We ran HSE on CaCu₂O₄ (calcium copper oxide) [No. 88] (temperature: 300) and found that its κL along c at room temperature (HSE06, phonon BTE) is 18.65 W/(m·K). When Cs₂TlPu₃O₁₂ (cesium thallium plutonium oxide) [No. 12] is calculated with r2SCAN+U, the Pu 6d electron count per atom (filled states) is 1.6, the occupied Pu 6d band center relative to the valence band maximum is -3.94 eV, the Pu 5f electron count per atom (filled states) is 4.8, the occupied Pu 5f band center relative to the valence band maximum is -2.32 eV, the O 2p electron count per atom (filled states) is 4.5 and the occupied O 2p band center relative to the valence band maximum is -2.84 eV. When W on Cd2SeTe(110) is calculated with r²SCAN, the interface energy per unit area is 2.01 J/m². When skutterudite-type NiSb₃ is calculated with r²SCAN, the TCR at room temperature is 0.35 % per K, the electrical resistivity at 77 K is 6.1 micro-ohm cm, the electrical resistivity ρ at room temperature of a 8 nm wire oriented along the most favourable of the three axes is 47 micro-ohm cm, the electronic mean free path λ at room temperature weighted by contribution to the current is 6.3 nm, the Drude relaxation time at room temperature is 9.9 fs and the κel at room temperature from the Wiedemann–Franz relation is 22 W/(m·K). When LaRh4As3 [P4/mmm] is calculated with r²SCAN, the real part of the dielectric constant at a wavelength of 633 nm is -4.0 and the imaginary part of the dielectric function at 633 nm is 17. We ran r²SCAN on the Ba-Ag-Al compound BaAg₂Al₃ [No. 12] and found that its average Bader volume of Ba is 29.4 Å3, its average Bader volume of Ag is 30.2 Å3 and its average Bader volume of Al is 15.7 Å3. When PtAu₂Sn₂Sb₂ (platinum gold tin antimonide) [No. 12] is calculated with r²SCAN, the interband ε2 at 0.5 eV is 75, the interband ε2 at 0.75 eV is 51, the interband ε2 at 1 eV is 44, the interband ε2 at 1.25 eV is 39, the interband ε2 at 1.5 eV is 32 and the interband ε2 at 2 eV is 24. When holes in Zn₂Si₂AsP₃ [No. 5] is calculated with r2SCAN + spin-orbit coupling, the S at carrier concentration 1e+18 cm⁻³ and T = 300 K is 432 μV K⁻¹, the S at carrier concentration 1e+19 cm⁻³ and T = 300 K is 253 μV K⁻¹, the S at carrier concentration 1e+20 cm⁻³ and T = 300 K is 131 μV K⁻¹ and the S at carrier concentration 1e+21 cm⁻³ and T = 300 K is 53 μV K⁻¹. When Cu₄TiS₄ (copper titanium sulfide) [No. 121] is calculated with r²SCAN, the αa (300 K) is 14.3 ppm/K, the αb (300 K) is 14.3 ppm/K and the axial thermal expansivity αc at room temperature is 9.8 ppm/K. When Ti₆CN [No. 163] is calculated with r²SCAN, the resistivity ρ at 300 K is 240.0 micro-ohm cm. We ran GGA-PBEsol on La₂AuZnSi₂ (lanthanum gold zinc silicide) [No. 187] and found that its cell length a is 4.250 Å, its lattice constant c is 8.578 Å, its density is 7.381 g/cm^3 and its average nearest-neighbor distance is 2.717 Å. When P_{S} in MoSTe [No. 186] (site fraction 1/8) is calculated with r2SCAN+rVV10 (remark: doubtful: it includes the strain energy of another functional's geometry), the energy of substitution is 1.57 eV.